Calculated properties

| compound | symmetry | system | measured | functional | result |
|---|---|---|---|---|---|
| AuLaSe | No. 129 | - | - | r2SCAN+rVV10 | Se-site V$_{zz}$ -2.64 ×10²¹ V/m²; η of the EFG at Se 0.00 |
| AlPtSc$_2$ | No. 25 | - | - | r2SCAN | mean ε2 over 800–2500 nm (interband only, no Drude term) 27 |
| CaF$_2$(110) deposited on Y$_6$WO$_{12}$(01-12) | - | - | - | r2SCAN+rVV10 | ideal work of separation 1.56 J/m2; closest atomic contact across the interface 2.24 Å; dipole-induced potential shift at the interface 0.726 eV |
| AlGaLu$_6$N$_2$ | No. 225 | at the lattice parameters of Sc$_6$AlGaN$_2$ | - | r2SCAN | softest optical mode frequency at q = 0 (negative if unstable) 36.13 1/cm |
| Hf3NiPt2Zn3 | P-62m | - | - | r2SCAN | Zn 3d orbital occupancy per atom 9.9; occupied Zn 3d band center relative to the Fermi level -7.29 eV |
| C$_4$RhSc$_3$ | No. 12 | (010) surface plane | - | r2SCAN | workfunction 2.00 eV |
| Ce$_2$K$_3$LaSe$_6$ | No. 12 | - | - | r2SCAN+rVV10 shifted to the HSE06 gap | refractive index extrapolated to infinite wavelength 2.06; ion-clamped dielectric constant 4.26; index of refraction at 589 nm 2.13; double refraction at long wavelengths 0.104; double refraction for 589 nm light 0.121; Abbe value 23 |
| CsCl-type MgPd | - | - | - | r2SCAN | unscreened free-carrier plasma energy ħω_p 7.85 eV; plasmonic quality factor −ε$_1$/ε$_2$ at 633 nm 1.2; solar absorptance α$_s$ (opaque) 24 %; visible transmittance T$_{vis}$ at a film thickness of 10 nm 43 %; mean ε2 over 800–2500 nm (interband only, no Drude term) 6.4 |
| Ca$_2$Ge$_2$O$_{10}$TiZr | No. 2 | - | - | HSE06 | computed smallest direct gap 5.13 eV; computed band-gap energy (incl. SOC) 4.99 eV; mass density 4.30 g/cm^3; decomposition energy (negative if stable) 3 meV atom⁻¹ |
| GaLaSe$_2$ | No. 6 | - | - | r2SCAN+rVV10 | average Bader charge of La 1.73 e; average Bader charge of Ga 0.42 e; average Bader charge of Se -1.08 e |
| In4SbAs3 | P-43m | at 300 K | - | r2SCAN+rVV10 | median mean free path of heat-carrying phonons 240 nm; median v$_g$ (heat carriers) 2.1 km/s; median τ of heat-carrying phonons 120 ps |
| CoFeGaO$_7$Sc$_2$ | No. 51 | - | - | r2SCAN+U | decomposition energy (negative if stable) 35 meV atom⁻¹ |
| HgK$_2$S$_3$SeSi | No. 8 | - | - | r2SCAN | volume 26.6 Å3/atom |
| In$_2$S$_3$ (indium(III) sulfide) | No. 109 | - | In2S3 (β, I41/amd): density = 4.61 g/cm³ | HSE06 | lattice parameter along the a axis 7.315 Å; lattice parameter c 11.66 Å; mass density 3.467 g/cm^3; avg. NN distance r$_{NN}$ 2.432 Å; avg. distance from In to its 4 NNs 2.487 Å |
| CaAu2Ga | P63/mmc | - | - | r2SCAN | Ca-site V$_{zz}$ -0.85 ×10²¹ V/m²; η of the EFG at Ca 0.00; abs(C$_Q$) for Ca 0.837 MHz; highest nuclear quadrupole resonance frequency of calcium 0.179 MHz; Ga-site V$_{zz}$ 9.63 ×10²¹ V/m²; η of the EFG at Ga 0.00 |
| PtCr2O8 | C2/m | - | - | r2SCAN+rVV10 | atomisation energy per atom including spin-orbit effects 4.66 eV atom⁻¹ |